DFT results

When Y4C2F [R-3m] is calculated with hybrid DFT (HSE06), the total magnetic moment is 0.00 μB per formula unit.

We ran r2SCAN+rVV10 on Al2AgAsSe2 [I-4m2] and found that its total magnetic moment is 0.00 μB per formula unit.

We ran DFT (r2SCAN) on double perovskite CaSr2TeO6 and found that its total magnetic moment is 0.00 μB per formula unit.

When Np2RbS4 [P2/m] is calculated with r2SCAN+rVV10, the total magnetic moment is 7.0 μB per formula unit.

When CdRbBr3 [Pnma] is calculated with DFT (r2SCAN), the total magnetic moment is 0.00 μB per formula unit.

We ran r2SCANh on In6Bi17YO36 [P1] and found that its total magnetic moment is 0.00 μB per formula unit.

When CuGe3 [P6_3/mmc] is calculated with DFT (r2SCAN), the total magnetic moment is 0.00 μB per formula unit.

When Mn4Ni3SrO12 [Im-3] is calculated with DFT (r2SCAN) (remark: another spin order may be lower), the total magnetic moment is 18.0 μB per formula unit.

When GaFe4Ge3 [R3] is calculated with TM, the total magnetic moment is 5.27 μB per formula unit.

We ran WC on Re2U [Fd-3m] (remark: another spin order may be lower) and found that its total magnetic moment is 0.68 μB per formula unit.

We ran revPBE on Co6MoW [P-6m2] (remark: other calculations of this phase find no net moment) and found that its total magnetic moment is 1.79 μB per formula unit.

When VTi2S4 [C2/m] is calculated with r2SCAN+D4, the total magnetic moment is 0.00 μB per formula unit.

We ran DFT (r2SCAN) on PuCuAgS3 [P-1] and found that its total magnetic moment is 4.00 μB per formula unit.

When HgCuTeI [Pmma] is calculated with HSE06+D3, the total magnetic moment is 0.00 μB per formula unit.

We ran DFT (r2SCAN) on SrSiF6 [R-3] and found that its total magnetic moment is 0.00 μB per formula unit.

We ran DFT (r2SCAN) on VAmS3 [Pnma] and found that its total magnetic moment is 8.0 μB per formula unit.

When MnZrBa2O6 [P4/mmm] is calculated with r2SCAN+rVV10 (remark: not the ground state), the total magnetic moment is 3.0 μB per formula unit.

We ran DFT (r2SCAN) on In7Pt3 [Im-3m] and found that its total magnetic moment is 0.00 μB per formula unit.

When BiCeOS2 [P4/nmm] is calculated with r2SCAN+rVV10, the total magnetic moment is 0.79 μB per formula unit.

We ran r2SCAN+rVV10 on Bi2LaTe2F2 [R-3m] and found that its total magnetic moment is 0.00 μB per formula unit.

When TaSnS2 [P6_3/mmc] is calculated with DFT (r2SCAN), the total magnetic moment is 0.00 μB per formula unit.

When GaNb5Sb2 [I4/mcm] is calculated with DFT (r2SCAN), the total magnetic moment is 0.00 μB per formula unit.

We ran hybrid DFT (HSE06) on MnCa2S3 [C2/m] and found that its total magnetic moment is 0.00 μB per formula unit.

When ReNbTaB4 [Imm2] is calculated with DFT (r2SCAN) (remark: the magnetic order is undecided), the total magnetic moment is 0.18 μB per formula unit.